First-principles data

When CaSb2Te4 (R-3m) is calculated with r²SCAN shifted to the HSE06 gap with spin–orbit coupling, the calculated onset above band gap is 0.13 eV, the onset of direct absorption at 10 per μm is 1.29 eV, the direct absorption at 589 nm is 40 per μm and the efficiency of an ideal solar cell 0.5 μm thick by direct absorption is 15.2 %.
We ran r²SCAN shifted to the HSE06 gap on Ag1 O3 Sb1 (C2/m, monoclinic) and found that its calculated onset above band gap is 0.75 eV, its onset of direct absorption at 10 per μm is 4.36 eV, its direct absorption at 589 nm is 0.65 per μm and its efficiency of an ideal solar cell 0.5 μm thick by direct absorption is 16.7 %.
We ran r²SCAN+rVV10 shifted to the HSE06 gap on C26H32N2 (P-1, triclinic) and found that its calculated onset above band gap is 0.15 eV, its onset of direct absorption at 10 per μm is 2.72 eV, its direct absorption at 589 nm is 0.00 per μm and its efficiency of an ideal solar cell 0.5 μm thick by direct absorption is 6.8 %.
We ran r²SCAN+U shifted to the HSE06 gap on WSb3(PO4)6 (R3) and found that its calculated onset above band gap is 0.49 eV, its onset of direct absorption at 10 per μm is 1.71 eV, its direct absorption at 589 nm is 0.13 per μm and its efficiency of an ideal solar cell 0.5 μm thick by direct absorption is 10.6 %.
We ran r²SCAN+rVV10 shifted to the HSE06 gap on C13H9N3O (Cc, monoclinic) and found that its calculated onset above band gap is 0.03 eV, its onset of direct absorption at 10 per μm is 2.37 eV, its direct absorption at 589 nm is 0.00 per μm and its efficiency of an ideal solar cell 0.5 μm thick by direct absorption is 14.7 %.
When F4 Ir1 (Fdd2, orthorhombic) is calculated with r²SCAN shifted to the HSE06 gap, the calculated onset above band gap is 0.11 eV, the onset of direct absorption at 10 per μm is 1.93 eV, the direct absorption at 589 nm is 37 per μm and the efficiency of an ideal solar cell 0.5 μm thick by direct absorption is 19.9 %.
When Cu2 K1 P1 (I4_1/amd, tetragonal) is calculated with r²SCAN shifted to the HSE06 gap, the calculated onset above band gap is 0.00 eV, the onset of direct absorption at 10 per μm is 1.85 eV, the direct absorption at 589 nm is 30 per μm and the efficiency of an ideal solar cell 0.5 μm thick by direct absorption is 32.8 %.
When BiTi4S8 (C2) is calculated with r²SCAN shifted to the HSE06 gap, the calculated onset above band gap is 0.10 eV, the onset of direct absorption at 10 per μm is 1.33 eV, the direct absorption at 589 nm is 31 per μm and the efficiency of an ideal solar cell 0.5 μm thick by direct absorption is 28.2 %.
We ran r²SCAN shifted to the HSE06 gap with spin–orbit coupling on Rb3Bi2ScS6 (C2/m) and found that its calculated onset above band gap is 0.29 eV, its onset of direct absorption at 10 per μm is 2.44 eV, its direct absorption at 589 nm is 0.14 per μm and its efficiency of an ideal solar cell 0.5 μm thick by direct absorption is 15.4 %.
We ran r²SCAN+rVV10 shifted to the HSE06 gap on Ag1 Ba1 La1 Se1 Te2 (Cmcm, orthorhombic) and found that its calculated onset above band gap is 0.54 eV, its onset of direct absorption at 10 per μm is 2.92 eV, its direct absorption at 589 nm is 0.069 per μm and its efficiency of an ideal solar cell 0.5 μm thick by direct absorption is 12.9 %.
When F9 Hg1 Pa2 (P6/mmm, hexagonal) is calculated with r²SCAN shifted to the HSE06 gap, the calculated onset above band gap is 0.06 eV, the onset of direct absorption at 10 per μm is 0.38 eV, the direct absorption at 589 nm is 1.4 per μm and the efficiency of an ideal solar cell 0.5 μm thick by direct absorption is 3.3 %.
When BaAgNiF6 (C2) is calculated with r²SCAN+U shifted to the HSE06 gap, the calculated onset above band gap is 0.09 eV, the onset of direct absorption at 10 per μm is 2.90 eV, the direct absorption at 589 nm is 0.00 per μm and the efficiency of an ideal solar cell 0.5 μm thick by direct absorption is 7.5 %.
We ran r²SCAN shifted to the HSE06 gap on As2 Na2 Sr1 Zn1 (Pmc2_1, orthorhombic) and found that its calculated onset above band gap is 0.19 eV, its onset of direct absorption at 10 per μm is 2.24 eV, its direct absorption at 589 nm is 8.5 per μm and its efficiency of an ideal solar cell 0.5 μm thick by direct absorption is 18.8 %.
We ran r²SCAN+rVV10 shifted to the HSE06 gap on Ge1 Se2 (Fdd2, orthorhombic) and found that its calculated onset above band gap is 0.07 eV, its onset of direct absorption at 10 per μm is 2.91 eV, its direct absorption at 589 nm is 0.00 per μm and its efficiency of an ideal solar cell 0.5 μm thick by direct absorption is 11.2 %.
We ran r²SCAN+U shifted to the HSE06 gap on Ag1 F6 Mg1 Ni1 (C2/c, monoclinic) and found that its calculated onset above band gap is 0.08 eV, its onset of direct absorption at 10 per μm is 2.27 eV, its direct absorption at 589 nm is 0.60 per μm and its efficiency of an ideal solar cell 0.5 μm thick by direct absorption is 19.3 %.
When Hg1 In2 S3 Te1 (P1, triclinic) is calculated with r²SCAN+rVV10 shifted to the HSE06 gap, the calculated onset above band gap is 0.12 eV, the onset of direct absorption at 10 per μm is 2.80 eV, the direct absorption at 589 nm is 3.8 per μm and the efficiency of an ideal solar cell 0.5 μm thick by direct absorption is 25.6 %.